formula  symmetry  method  result
C2Ge5Pb  No. 25  GFN1-xTB (tight binding)  volume of the conventional unit cell (Z = 1) 155.5 Å³
In3Mg5  No. 65  DFT-r2SCAN  unit cell volume 360.3 Å³; number of atoms in the cell 16
zinc-blende GaP  F-43m  PBE+D3(BJ)  conventional cell volume (Z = 4) 162.9 Å³
Ag2AuSn3  No. 42  DFT-PBEsol  unit cell volume 508.2 Å³; number of atoms in the cell 24
calcium scandate  No. 227  PET-MAD-S 1.6 (machine-learned potential)  cell volume V 744.4 Å³; number of formula units Z 8
In4NTe3  No. 221  MS-B86bl  conventional cell volume 212.5 Å³; number of atoms in the cell 8; volume per atom 26.56 Å³
Ce3CdAlS7  P63  DFT-r2SCAN  unit cell volume 553.2 Å³; number of formula units Z 2; volume per atom 23.05 Å³
Li8O6Pt  No. 148  DFT-r2SCAN  volume of the conventional unit cell (hexagonal axes, 45 atoms) 378.6 Å³